crystal & space group & functional & result \\
\hline
ScGa2N3 & Cmc21 & PET-OMAD-S+D3(BJ) (machine-learned potential) & cell volume (Z = 4) 287.3 Å³ \\
Al & Cmcm, #63 & r2SCAN+SOC & volume of the unit cell (4 atoms) 69.01 Å³; volume per atom 17.25 Å³ \\
GeBi₂Te₄ & R-3m, #166 & r2SCAN+rVV10 & volume of the conventional unit cell (hexagonal axes) 686.3 Å³; number of formula units Z 3; volume per atom 32.68 Å³ \\
Mg₂C & Fm-3m, #225 & DFT (LDA) & unit-cell volume 153.9 Å³; number of formula units Z 4; volume per atom 12.82 Å³ \\
Cs2Al2Sn3O10 & C2/m & DFT-r2SCAN & cell volume V (Z = 2) 454.6 Å³ \\
CdBi₂PbO₆ & R3, #146 & DFT-r2SCAN & cell volume (hexagonal axes) 458.1 Å³; number of atoms in the cell 30 \\
Pb₃GeS₄ & P4/mmm, #123 & DFT-r2SCAN & volume of the unit cell (Z = 1) 201.3 Å³; volume per atom 25.16 Å³ \\
InHg & P-6m2, #187 & DFT (LDA) & unit cell volume 47.23 Å³; number of formula units Z 1; volume per atom 23.62 Å³ \\
CuAgCdPbSe2Te2 & P1 & DFT-r2SCAN & volume of the unit cell 239.0 Å³; number of formula units Z 1 \\
SnAgKF₆ & F-43m, #216 & DFT-PBE & cell volume (Z = 4) 701.1 Å³ \\
K3MnAs2 & Ibam & DFT-r2SCAN & volume of the conventional unit cell 763.2 Å³; number of atoms in the cell 24 \\
W₄Ta₂C₃N₃ & Cm, #8 & DFT-r2SCAN & unit-cell volume (Z = 2) 253.4 Å³; volume per atom 10.56 Å³ \\
Pb₃C₂Ge & P3m1, #156 & DFT-PBE & unit cell volume 140.5 Å³; number of atoms in the cell 6 \\
Bi₂Sb₄O₈S & P-1, #2 & DFT-PBEsol & cell volume (Z = 1) 264.0 Å³ \\
MnCuS₂ & C2/m, #12 & DFT-r2SCAN & unit cell volume (8 atoms) 124.7 Å³ \\
rhombohedral Sb₂Te₃ & - & r2SCAN+D3 & cell volume V (hexagonal axes) 491.4 Å³; number of formula units Z 3 \\
CsCdMnCl6 & C2 & r2SCAN+U+rVV10 & unit cell volume (18 atoms) 565.6 Å³; volume per atom 31.42 Å³ \\
InLaS₂ & R-3m, #166 & MACE-MPA-0 (machine-learned potential) & cell volume (hexagonal axes) 360.4 Å³; number of formula units Z 3 \\
ordered BaS₀.₅Te₀.₅ & R3m, #160 & PET-MAD-S 1.6 (machine-learned potential) & unit cell volume (hexagonal axes, 12 atoms) 454.9 Å³ \\
CsLa4Sb3SeS & R3m & DFT-HSE06 & volume of the conventional unit cell (hexagonal axes, Z = 3) 1051 Å³ \\
C₆H₃ClN₂O₄ & P2₁2₁2₁, #19 & r2SCAN+rVV10 & conventional cell volume (Z = 4) 739.2 Å³ \\
Hf₂S & P-3m1, #164 & r2SCAN-L & unit cell volume 57.79 Å³; number of atoms in the cell 3; volume per atom 19.26 Å³ \\
MgCu₂O₄ & Fd-3m, #227 & r2SCAN+U & volume of the conventional unit cell 571.2 Å³; number of atoms in the cell 56; volume per atom 10.20 Å³ \\
wurtzite MgO & P6₃mc, #186 & SevenNet-l3i5 (machine-learned potential) & cell volume 48.84 Å³; number of atoms in the cell 4 \\
YAgO2 & P63/mmc & DFT-PBEsol & volume of the unit cell (8 atoms) 130.3 Å³ \\
La₆Li₂As₇ & R-3, #148 & DFT-r2SCAN & volume of the unit cell (hexagonal axes) 1257 Å³; number of formula units Z 3 \\
BaTe₂O₅ & P2₁2₁2₁, #19 & DFT-r2SCAN & unit-cell volume (32 atoms) 577.0 Å³ \\
NbTiN₂ & Imma, #74 & DFT-PBE & volume of the conventional unit cell 331.2 Å³; number of formula units Z 8; volume per atom 10.35 Å³ \\
Hf2ZrSe4 & P1 & PET-MAD-S 1.6 (machine-learned potential) & unit cell volume 155.7 Å³; number of formula units Z 1 \\
AlWNb₂ & P4/mmm, #123 & SCAN & unit cell volume 67.26 Å³; number of formula units Z 1 \\
ordered Na₀.₅Li₀.₅BC & Pmm2, #25 & DFT-HSE06 & unit cell volume 52.05 Å³; number of atoms in the cell 6 \\
AlB₅Sb₆ & Pm, #6 & vdW-DF-C09 & unit cell volume 241.9 Å³; number of formula units Z 1 \\